compound  space group  system  method  result
scheelite-type KReO4  -  at T = 300 K  r2SCAN  lattice thermal conductivity 0.93 W/(m K); lattice thermal conductivity in 100 nm grains 0.82 W/(m K); lattice thermal diffusivity 0.50 mm²/s; isochoric heat capacity 1.87 MJ/(m³ K)
BaAl2GeS6  No. 1  -  r2SCAN  hole mass (at 5° from [111]) 1.2 m_e; hole mass (at 6° from [10−1]) 3.0 m_e; hole mass (at 13° from [1−11]) 3.8 m_e